First-principles data

[DFT (r2SCAN)] Li3AgCl4 (No. 160), (0001) biaxial strain, ε = +1% (remark: without LO-TO splitting): highest-frequency Γ mode without LO–TO splitting = 412 cm⁻¹
[DFT (r2SCAN)] YNi2Cu3 (No. 191): Drude plasma frequency = 4.1 eV, square root of the mean-square Fermi velocity = 0.54 ×10⁶ m/s, N_↑(EF) + N_↓(EF) = 0.31 per eV per atom, λe-ph = 0.14, electron-phonon coupling parameter for transport = 0.13, phonon energy at 50% of the integrated transport EPC strength λtr = 16 meV
[DFT (r2SCAN)] Y6GaAl2 (No. 71): L* = 78, CIELAB a* = 0.00, colour coordinate b* = 5, colour coordinate C* (CIELAB) = 5
[r²SCAN+rVV10] Tl2YScTe4 (P2/m): average electron effective mass = 0.87 m_0
[r²SCAN+rVV10] LiAgGa2Te4 (No. 82): average electron effective mass = 0.19 m_0
[r²SCAN+SOC] Y3PO3 (No. 12), electrons in the conduction band: S at carrier concentration 1e+18 cm⁻³ and T = 900 K = -790 uV/K, S at carrier concentration 1e+19 cm⁻³ and T = 900 K = -595 uV/K, S at carrier concentration 1e+20 cm⁻³ and T = 900 K = -397 uV/K, S at carrier concentration 1e+21 cm⁻³ and T = 900 K = -203 uV/K
[r²SCAN+rVV10] PaHBrCl (No. 160): magnitude of ms(Pa) with SOC = 1.08 μB, net spin magnetisation including spin-orbit coupling = 1.94 μB per formula unit
[r²SCAN+rVV10 with HSE06 band edges] Ba3SiO5(001)/t-ZrO2(001) heterojunction: valence band lineup (film measured from the substrate) = 2.23 eV, conduction band lineup (film measured from the substrate) = 1.47 eV
[DFT (r2SCAN)] MgZrPd2Zn2 (No. 164): real part of the relative permittivity at 633 nm = -4.1, ε2 at 633 nm = 13
[DFT-PBEsol] Sc6InYN8 (No. 160): C33 = 404.7 GPa, C44 = 129.4 GPa, polycrystalline Poisson's ratio ν (Hill average) = 0.217, polycrystalline longitudinal sound velocity = 8.670 km/s, aggregate shear-wave velocity VS = 5.214 km/s, elastic Debye temperature θD = 756.2 K
[r²SCAN+U] Y2CoTiO6 (No. 14): stiffness coefficient c11 = 295 GPa, stiffness coefficient c12 = 138 GPa, stiffness coefficient c13 = 120 GPa, stiffness coefficient c22 = 320 GPa, stiffness coefficient c23 = 146 GPa, stiffness coefficient c33 = 249 GPa
[r²SCAN+rVV10 with HSE06 band edges] HgZnSe2 (No. 33), Cr-for-Zn substitution (Cr_Zn): charge-state transition level (+1/+2) referenced to the VBM = 0.22 eV, charge-state transition level (+1/+2) under the CBM = 0.85 eV, charge-state transition level (0/+1) referenced to the VBM = 0.80 eV, charge-state transition level (0/+1) under the CBM = 0.27 eV
[r²SCAN+rVV10] Cd2ZrF8·6H2O (No. 15): Cd-projected mean phonon frequency = 123 cm⁻¹, Zr-projected mean phonon frequency = 247 cm⁻¹, O-projected mean phonon frequency = 425 cm⁻¹, H-projected mean phonon frequency = 1699 cm⁻¹, F-projected mean phonon frequency = 282 cm⁻¹
[hybrid DFT (HSE06)] MnGa(AsO4)2 (No. 5): calculated min. direct gap = 3.74 eV, crystallographic density Dx = 3.62 g/cc, energy relative to competing phases = 47 meV atom⁻¹
[DFT (r2SCAN)] Ca3Ag8In (R3m): nearest-neighbour Ag–Ag distance = 2.79 Å, nearest-neighbour bond length d(Ca–Ag) = 3.19 Å, nearest-neighbour bond length d(Ag–In) = 3.24 Å
[DFT (LDA)] CaHfN2 (No. 166): lowest q = 0 optical phonon frequency ν_opt (minus sign if imaginary) = 143.6 cm⁻¹